LiMgTiOsO6 in R3; r²SCAN; unit-cell volume (hexagonal axes): 303.6 Å³; number of atoms in the cell: 30; volume per atom: 10.12 Å³
Ru2LaBaGe2 in P4mm; HSE; unit-cell volume: 150.5 Å³; number of formula units Z: 1
Fe2DySiC in Cmcm; r²SCAN; volume of the conventional unit cell: 270.0 Å³; number of atoms in the cell: 20
Ge3Si in P-4m2; SevenNet-0 (machine-learned potential); unit cell volume: 181.5 Å³; number of formula units Z: 2
CuLa2 in Pnma; r²SCAN; volume of the unit cell: 358.1 Å³; number of formula units Z: 4
In3KI4 in Cmmm; GGA-PBEsol; unit cell volume (16 atoms): 648.3 Å³
Y2LiPS2 in P-3m1; r²SCAN+rVV10; unit cell volume (Z = 1): 126.5 Å³
RuAsN in Pmn21; PET-OMat-S (machine-learned potential); volume of the conventional unit cell (6 atoms): 76.54 Å³
NiRu2Ge2Si in P3m1; r²SCAN; unit-cell volume (6 atoms): 78.36 Å³; volume per atom: 13.06 Å³
hexagonal LaBr3 in P63/m; revPBE+D3; volume of the unit cell: 243.1 Å³; number of atoms in the cell: 8
cubic perovskite SnPbO3; GGA-PBEsol; cell volume V (Z = 1): 67.24 Å³
Zr3Ta2AlC in Fd-3m; GGA-PBEsol; cell volume V (Z = 16): 1967 Å³
Ti2ScNaO6 in R3; GGA-PBEsol; cell volume V (hexagonal axes, Z = 3): 325.4 Å³
GaInTe2 in R-3m; GGA-PBEsol; volume of the conventional unit cell (hexagonal axes): 321.4 Å³; number of formula units Z: 3; volume per atom: 26.78 Å³
ZrNiLi2O4 in C2/m; GGA-PBE; cell volume V (16 atoms): 161.1 Å³
Al5Nb in Amm2; WC; conventional cell volume (Z = 2): 194.8 Å³; volume per atom: 16.23 Å³
beta-Lu2Si2O7; r²SCAN; volume of the unit cell: 275.9 Å³; number of formula units Z: 2
Ta2O5 in Cmmm; CHGNet 0.3.0 (machine-learned potential); volume of the conventional unit cell (Z = 2): 198.0 Å³
CdNaRbF6 in P312; r²SCAN; cell volume: 171.0 Å³; number of formula units Z: 1
Ti2CN in C2/m; r²SCAN; unit cell volume: 157.3 Å³; number of formula units Z: 4
Mg2ScZn6 in P6/mmm; BEEF-vdW; unit cell volume (Z = 1): 158.4 Å³; volume per atom: 17.60 Å³
FeB-type TiSi in Pnma; GGA-PBEsol; volume of the conventional unit cell: 116.0 Å³; number of formula units Z: 4; volume per atom: 14.50 Å³
Zn3Sn3Se4Te2 in P3m1; GGA-PBEsol; conventional cell volume: 366.9 Å³; number of formula units Z: 1
Ni6PdMn in P-6m2; PET-OMat-S (machine-learned potential); unit cell volume (Z = 1): 93.57 Å³
C2H8AgClN2O4 in P21/c; r²SCAN+rVV10; cell volume V: 651.6 Å³; number of atoms in the cell: 72
rock-salt SnSe; PET-OMAD-S (machine-learned potential); unit cell volume: 210.3 Å³; number of formula units Z: 4; volume per atom: 26.28 Å³
SnSi4Ge11 in Pm; LDA; cell volume: 348.9 Å³; number of formula units Z: 1; volume per atom: 21.81 Å³
SnRe6GeC2 in P4/mmm; GGA-PBEsol; cell volume: 136.8 Å³; number of formula units Z: 1
YAg2Al5 in Immm; r²SCAN; unit-cell volume (Z = 2): 298.7 Å³
CoFe2Nb3Ti6 in Cmmm; r²SCAN (remark: doubtful); unit cell volume (Z = 2): 369.5 Å³
black As; r²SCAN; cell volume V: 197.3 Å³; number of atoms in the cell: 8
RuSiAsP in Pnma; r²SCAN; unit cell volume: 260.2 Å³; number of formula units Z: 4